According to r2SCAN meta-GGA, Al4Ni4CoTi [P1] has a density of states within about 0.4 eV of the Fermi energy of 0.534 states/eV per atom.

According to OFR2, G-phase Al12Mn (at 5 GPa) has a density of states within about 0.4 eV of the Fermi energy of 0.270 states/eV per atom.

At the r2SCAN meta-GGA level, ZrTa3Si2Ge2Te4 [Fmm2] shows a density of states within about 0.4 eV of the Fermi energy of 0.369 states/eV per atom.

According to DFT (PBEsol), the Si_Ge defect (9-fold site) in Rh6LaGe4 [P-6m2] (8.33% Si) has a density of states within about 0.4 eV of the Fermi energy of 0.411 states/eV per atom.

At the r2SCAN meta-GGA level, the Al_Ni defect in NiTi3 [Imm2] (20% Al) shows a density of states within about 0.4 eV of the Fermi energy of 1.075 states/eV per atom.

At the r2SCAN meta-GGA level, the Hg_Al defect (8-fold site) in Al3Ir2Mn [P4/mmm] (1 in 12) shows a density of states within about 0.4 eV of the Fermi energy of 0.358 states/eV per atom, a spin polarization near the Fermi level of -22.83 %, a cell spin magnetic moment of 11.5 μB and a maximum atom-resolved spin moment of 3.107 μB.

According to DFT (PBEsol), AlFeCu2O4 [P312] (remark: doubtful: the cell isn't fully relaxed) has a density of states within about 0.4 eV of the Fermi energy of 0.493 states/eV per atom, a spin polarization near the Fermi level of -51.40 %, a maximum atom-resolved spin moment of 1.995 μB and an energy relative to the ordered P-3m1 structure of 35.51 meV atom⁻¹.

At the DFT (PBEsol) level, Cu3NiRu3 [Fmm2] shows a density of states within about 0.4 eV of the Fermi energy of 0.998 states/eV per atom.

According to DFT (PBEsol), SnY [Cmcm] has a density of states within about 0.4 eV of the Fermi energy of 0.551 states/eV per atom.

According to HSE06 hybrid DFT, the neutral Mo_i defect in Chevrel-phase SnMo6Se8 (30-atom cell) (remark: doubtful: the average over energy may be far from the value at the Fermi level itself, and can even change the other way) has a density of states within about 0.4 eV of the Fermi energy of 0.142 states/eV per atom.

At the DFT (PBEsol) level, Zr2Hf2GeSi [C2] shows a density of states within about 0.4 eV of the Fermi energy of 0.535 states/eV per atom, a largest normal-mode wavenumber at the simulation cell's Brillouin-zone center of 334.2 cm⁻¹ and a Hf4GeSi–Zr4GeSi mixing energy (I422 endmembers as reference) of 2.082 meV atom⁻¹.

According to DFT (PBEsol), In3Sc5 [P63/mcm] has a density of states within about 0.4 eV of the Fermi energy of 1.187 states/eV per atom and a total energy with respect to the P4/mmm structure of -9.28 meV atom⁻¹.

According to vdW-DF-cx, a neutral Zr-on-Y antisite in Y4ZrN5 [I4/m] (30-atom cell) has a density of states within about 0.4 eV of the Fermi energy of 0.184 states/eV per atom.

At the DFT (PBEsol) level, La2Cu6Al [P-3m1] shows a density of states within about 0.4 eV of the Fermi energy of 0.551 states/eV per atom.

According to rev-vdW-DF2, Co8W2NbTa [P3m1] has a density of states within about 0.4 eV of the Fermi energy of 1.497 states/eV per atom.

According to BEEF-vdW, a neutral Ti-on-Ga antisite in Ti2GaC [R-3m] (28-atom cell) has a density of states within about 0.4 eV of the Fermi energy of 0.587 states/eV per atom.